Simulation summary

Within r2SCAN+U+rVV10, Fe₂HgRbI₈ [No. 1] is found to have an I 5p electron count per atom (filled states) of 5.5 and an I 5p-band center vs. VBM (occupied states) of -1.58 eV.
Within r²SCAN, Pd8AsP2 [C2/m] is found to have an optical reflectivity R at 450 nm of 44 %, an optical reflectivity R at 550 nm of 53 %, an optical reflectivity R at 633 nm of 57 % and an optical reflectivity R at 650 nm of 57 %.
Within BLYP, TiAgF6 [P-1] (+1% biaxial strain in the (001) plane) is found to have a highest spin magnetic moment among all atomic sites of 0.603 μ_B.
MoBaTeO₅F₂ [No. 14] was studied in r²SCAN, where its Ba 5p electron count per atom (filled states) equals 5.9, its Ba 5p-band center vs. VBM (occupied states) equals -10.13 eV, its Mo 4d electron count per atom (filled states) equals 3.3, its Mo 4d-band center vs. VBM (occupied states) equals -4.21 eV, its Te 5s electron count per atom (filled states) equals 1.4 and its Te 5s-band center vs. VBM (occupied states) equals -7.85 eV.
Within r²SCAN, CaLu2O4 [Fd-3m] is found to have a compression modulus of 130 GPa.
Electrons in TlSn2Br5 [I4/mcm] was studied in HSE06+SOC, where its Seebeck coefficient at 300 K and a carrier concentration of 1e+18 cm⁻³ equals -492 μV/K, its Seebeck coefficient at 300 K and a carrier concentration of 1e+19 cm⁻³ equals -294 μV/K, its Seebeck coefficient at 300 K and a carrier concentration of 1e+20 cm⁻³ equals -107 μV/K and its Seebeck coefficient at 300 K and a carrier concentration of 1e+21 cm⁻³ equals -44 μV/K.
Within HSE, sodium yttrium oxide [No. 15] is found to have a calculated largest gap near EF of 6.008 eV and a calculated ε(lowest unoccupied) − ε(highest occupied) of 6.008 eV.
Within r²SCAN, hexagonal zirconium monoxide is found to have a N_4d(EF) of Zr in states/(eV·Zr atom) of 0.034 and a N_2p(EF) of O in states/(eV·O atom) of 0.008.
Within r²SCAN, CaSc2Ag3 [P4/mmm] (remark: metallic, and in good metals electrons carry most of the heat) is found to have a bulk-to-shear modulus ratio of 2.40, a longitudinal speed of sound of 4.23 km s⁻¹, a transverse acoustic velocity of 2.19 km s⁻¹, a Debye-averaged speed of sound of 2.45 km s⁻¹, a characteristic Debye temperature Θ of 263 K and a minimum lattice thermal conductivity of 0.62 W m-1 K-1.
Within r²SCAN, Cr₄P₃ [No. 12] is found to have a cell volume per atom of 13.8 Å3/atom.
the (0001) α-Sn₄Ir surface (outermost layer half a layer of Sn, subsurface Sn) was studied in r²SCAN, where its work function Φ equals 4.42 eV.
Within HSE, the S–Li complex (SO–LiZn) in zinc oxide is found to have a spin magnetic moment in the +1 charge state of 0 μ_B and a spin magnetic moment in the -1 charge state of 0 μ_B.
Within r²SCAN, MoNb₅Ti₂ [No. 139] is found to have a mean Bader charge on titanium atoms of 0.80 e, a mean Bader charge on niobium atoms of -0.16 e and a mean Bader charge on molybdenum atoms of -0.81 e.
SnMn₂Ti₂ [No. 65] was studied in r²SCAN, where its ρλ figure of merit along the worst transport axis equals 18.3 ×10⁻¹⁶ Ω m² and its transport spin polarisation equals 21 %.
Within r2SCAN+SOC, p-type transport in ZrBa₄O₆ [No. 167] is found to have a Seebeck coefficient at 900 K and a carrier concentration of 1e+18 cm⁻³ of 769 μV/K, a Seebeck coefficient at 900 K and a carrier concentration of 1e+19 cm⁻³ of 571 μV/K, a Seebeck coefficient at 900 K and a carrier concentration of 1e+20 cm⁻³ of 374 μV/K and a Seebeck coefficient at 900 K and a carrier concentration of 1e+21 cm⁻³ of 192 μV/K.
ordered Cd₀.₂Zn₀.₈Se [No. 160] (evaluated at temperature T = 300 K) was studied in r²SCAN, where its phonon frequency below which 50% of the heat is carried for a grain size of 100 nm equals 62 1/cm and its phonon frequency below which 90% of the heat is carried for a grain size of 100 nm equals 117 1/cm.
Li3PaZr2Se6 [C2/m] was studied in r²SCAN, where its mean Bader charge on lithium atoms equals 0.91 e, its mean Bader charge on protactinium atoms equals 1.94 e, its mean Bader charge on zirconium atoms equals 1.72 e and its mean Bader charge on selenium atoms equals -1.35 e.
Within r²SCAN, GaCrV₂ [No. 123] is found to have a nearest-neighbour bond length d(V–Cr) of 2.57 Å and a nearest-neighbour bond length d(V–Ga) of 2.65 Å.
V₂MnO₅ [No. 63] was studied in r2SCAN+U, where its Néel temperature equals 116 K, its MFA critical temperature Tc equals 348 K and its paramagnetic Curie–Weiss temperature equals 94 K.
4H-SiC(0001) with an AuSb₂ overlayer was studied in r2SCAN with HSE06 band edges (remark: this method failed its lab check), where its n-type Schottky barrier height equals 1.31 eV and its p-type Schottky barrier height equals 1.83 eV.
Within r²SCAN, alpha-vanadium pentoxide [No. 59] ((100) in-plane biaxial strain of -3%) is found to have a total energy per atom referenced to zero strain of 9.185 meV/atom and a mean in-plane stress σ∥ (positive = tensile) of -4.130 GPa.
Within r2SCAN+rVV10, the (101̄1) Sr₃Se₂S surface [No. 164] (outermost layer half a layer of Sr, subsurface Se, Sr and S) is found to have an occupied surface-state level above the bulk VBM of 0.20 eV and an average surface stress (fxx + fyy)/2 (positive in tension) of 0.2 N/m.
Within r²SCAN, CeCuPb [P63/mmc] is found to have a Ce 5d electron count per atom (filled states) of 2.0, a mean energy of the filled cerium 5d states measured from the Fermi level of -2.26 eV, a Ce 4f electron count per atom (filled states) of 1.2, a mean energy of the filled cerium 4f states measured from the Fermi level of -0.43 eV, a Cu 3d electron count per atom (filled states) of 9.7 and a mean energy of the filled copper 3d states measured from the Fermi level of -3.00 eV.
ordered Na₀.₅Li₀.₅AlTe₂ [No. 82] was studied in r2SCAN+rVV10, where its electron eff. mass (ab plane) equals 0.52 m0 and its electron effective mass me* along the c direction equals 0.49 m0.
Within GGA-PBEsol, a Cl dopant on a Se site (ClSe) in Fr₃TeSe [No. 143] (1 out of 6) is found to have a cell length a of 9.552 Å, a unit cell dimension c of 6.054 Å, a mean distance between the dopant and the closest atom of 3.473 Å and a change in cell volume per atom of -0.493 %.
AgSc₃ [No. 71] was studied in r²SCAN, where its Sc 3d electron count per atom (filled states) equals 1.9, its mean energy of the filled scandium 3d states measured from the Fermi level equals -0.97 eV, its Ag 4d electron count per atom (filled states) equals 9.7 and its mean energy of the filled silver 4d states measured from the Fermi level equals -5.33 eV.
Ca2Au2In3Al [Cm] was studied in r²SCAN, where its average QTAIM atomic volume of Ca equals 14.4 Å3, its average QTAIM atomic volume of Au equals 30.6 Å3, its average QTAIM atomic volume of In equals 25.8 Å3 and its average QTAIM atomic volume of Al equals 13.6 Å3.
Within r2SCAN+rVV10, MgAg₂GeSe₄ [No. 82] is found to have a Se 4p-band center vs. VBM (occupied states) of -2.72 eV.
Cs₄HBrCl₂ [No. 10] was studied in r2SCAN+rVV10, where its nearest-neighbour bond length d(Cs–H) equals 3.36 Å, its nearest-neighbour bond length d(Cs–Cl) equals 3.40 Å and its nearest-neighbour bond length d(Cs–Br) equals 3.51 Å.
AuCu₃Ca₂Ge₄ [No. 115] was studied in r²SCAN, where its σ_abs/V for a small spherical nanoparticle in water at λ = 400–700 nm equals 26 μm²/μm³ and its σ_abs/V for a small spherical nanoparticle in water at λ = 700–1350 nm equals 4.4 μm²/μm³.
Within r²SCAN, Cu₂NiMg [No. 123] (remark: metallic, and in good metals electrons carry most of the heat) is found to have a bulk-to-shear modulus ratio of 2.02, a longitudinal speed of sound of 5.48 km s⁻¹, a transverse acoustic velocity of 3.00 km s⁻¹, a Debye-averaged speed of sound of 3.34 km s⁻¹, a characteristic Debye temperature Θ of 430 K and a minimum lattice thermal conductivity of 1.2 W m-1 K-1.
Within r2SCAN shifted to the HSE06 gap, Zn2(HPO3)2·5H2O [P-1] is found to have an energy at which direct absorption first reaches 1 per micrometre of 7.61 eV, a calculated absorption onset energy minus bandgap of 0.54 eV, an energy at which direct absorption first reaches 10 per micrometre of 8.02 eV, an α_dir(589 nm) of 0.00 per μm and an ideal PCE at 0.5 μm absorber thickness (direct transitions only) of 0.0 %.